Calculated properties

Crystal & Space group & Theory & Remark & Result \\
\hline
Pt$_{2}$Pd$_{8}$Fe & C2/m & r2SCAN meta-GGA & - & unit cell volume (Z = 2) 325.4 Å³ \\
MgPd5As & P4/mmm & GGA-PBEsol & - & cell volume (7 atoms) 108.0 Å³; volume per atom 15.43 Å³ \\
ZrSiC$_{2}$ & P3m1 & MACE-MPA-0 (machine-learned potential) & - & volume of the unit cell 53.72 Å³; number of formula units Z 1 \\
Al$_{2}$InPAs$_{2}$ & Imm2 & GFN1-xTB (tight binding) & - & cell volume 274.1 Å³; number of atoms in the cell 12 \\
Cu$_{3}$BrCl$_{2}$ & P4$_{2}$/mmc & r2SCAN+rVV10 & - & unit cell volume 300.5 Å³; number of formula units Z 2 \\
Na$_{4}$Cs$_{4}$PoTe$_{3}$ & I4mm & HSE06 hybrid DFT & - & cell volume (24 atoms) 993.2 Å³ \\
Ba$_{6}$SbB$_{3}$S$_{12}$ & P2$_{1}$/c & vdW-DF-cx & - & unit-cell volume (88 atoms) 2174 Å³ \\
zinc-blende GaP & F-43m & r2SCAN meta-GGA & - & volume of the unit cell (8 atoms) 162.3 Å³; volume per atom 20.29 Å³ \\
In$_{2}$Co$_{3}$ & P4/mmm & MACE-MPA-0 (machine-learned potential) & - & conventional cell volume (10 atoms) 144.6 Å³ \\
In$_{3}$Hg$_{2}$Na$_{3}$Te$_{8}$ & P-4 & r2SCAN meta-GGA & - & unit cell volume (Z = 1) 601.9 Å³ \\
Au$_{6}$CTe & P-6m2 & DFT-LDA & - & cell volume V (8 atoms) 144.1 Å³ \\
iron monoboride (FeB) & Cmcm & r2SCAN meta-GGA & doubtful & unit cell volume 64.47 Å³; number of formula units Z 4; volume per atom 8.058 Å³ \\
ZrCoAl5 & P4/mmm & r2SCAN meta-GGA & - & cell volume (Z = 1) 111.6 Å³ \\
Cs2KVI6 & Fm-3m & TM & - & unit cell volume 1728 Å³; number of atoms in the cell 40 \\
pentacopper silicide (Cu$_{5}$Si) & P-62m & DFT-LDA & - & unit cell volume 66.43 Å³; number of atoms in the cell 6 \\
ruthenium aluminide (RuAl) & P2$_{1}$3 & r2SCAN meta-GGA & - & volume of the conventional unit cell 110.6 Å³; number of atoms in the cell 8 \\